Calculated properties

1. VYKCl6 [#163]: r2SCAN+U+rVV10 Curie temperature 0.51 K, mean field temperature 1.0 K, Curie Weiss temperature 1.0 K, magnon bandwidth 0.27 meV
2. IrCrGdO6 [#163]: DFT-r2SCAN Curie temperature 232 K
3. PtPd2Ni6Ca3 [#166]: DFT-r2SCAN Curie temperature 229 K, mean field temperature 315 K, Curie Weiss temperature 315 K, magnon bandwidth 510 meV
4. Pd5Pt [C2/m]: DFT-r2SCAN Curie temperature 379 K, mean field temperature 468 K, Curie Weiss temperature 468 K, magnon bandwidth 873 meV
5. Cr2BiCaO8 [#22]: DFT-r2SCAN Curie temperature 141 K, mean field temperature 187 K, Curie Weiss temperature 149 K, magnon bandwidth 448 meV
6. Sc2Co3Si [R-3m]: DFT-r2SCAN Curie temperature 449 K, mean field temperature 595 K, Curie Weiss temperature 595 K, magnon bandwidth 558 meV